Te-Ge-Sb-As glass (30 at.% Ge, 13 at.% Sb and 12 at.% As, balance Te) by r2SCAN+rVV10 (remark: a learned potential made the glass) => specific mass 5.51 g/cm3
LiInS₂ (lithium thioindate) (R3m) by PBEsol => volumetric mass density 3.448 g/cm3, average nearest-neighbour interatomic distance 2.400 Å, unit-cell parameter a 3.971 Å, c lattice constant 19.66 Å, average Li-site bond length (4 nearest neighbors) 2.405 Å [experiment: LiInS2 (Pna21): density = 3.52 g/cm³ (single crystal, as-grown, yellowish)]